Computed values

formula; space group; case; functional; remark; total magnetic moment per atom [μB per atom]
BaTa₃Zn₅; I4/mmm; -; r2SCAN meta-GGA; -; 0.00
GdMgCu₄; F4̄3m; -; r2SCAN meta-GGA; -; 0.00
FeRhPt; I4mm; +2.4% shear strain between [001] and [100]; r2SCAN meta-GGA; not the ground state; 1.50
HfNi₄As₄; P2₁/m; -; r²SCAN+rVV10; -; 0.00
YMg₇Ni₁₆O₃₂; I4̄2m; -; r²SCAN+U; the magnetic order is undecided; 0.30
K3AgCu2F9; P-3m1; -; r2SCAN meta-GGA; -; 0.00
LaAgIn₅; P4/mmm; -; r²SCAN+rVV10; -; 0.00
La₂Mn₂O₃Te₂; Immm; -; LAK; -; 0.00
GdZn₂Ge₂; I4/mmm; -; r2SCAN meta-GGA; -; 1.42
Fe₁₉Si₁₂O₄₈; P1̄; -; r²SCAN+U; -; 0.03
Eu₂NiRhIn₄; Amm2; -; r2SCAN meta-GGA; -; 1.76
CuMoO4-III; P-1; -; r2SCAN meta-GGA; not the ground state; 0.17
Hf₄ZrC₄; P1̄; -; r2SCAN meta-GGA; -; 0.00
Ta₅Ge₃; P4mm; -; r2SCAN meta-GGA; -; 0.05
Ti6PdSn; Pm-3; -; r2SCAN meta-GGA; -; 0.06
Na₅AmO₄; Immm; -; r2SCAN meta-GGA; -; 0.60